Simulation summary

[r2SCAN+rVV10] orthorhombic MnSbS2Cl (Pnma): shear modulus = 26.0 GPa, tensile modulus = 64.9 GPa, Poisson ratio = 0.25, theoretical density = 4.22 g/cm³, bulk modulus = 41.7 GPa, universal anisotropy index A^U = 0.31
[r²SCAN] tetragonal BaCu9Si4 (I4/mcm): absorption cross section per unit volume of a small sphere in water from 400 to 700 nm = 14 μm²/μm³, absorption cross section per unit volume of a small sphere in water from 700 to 1350 nm = 4.5 μm²/μm³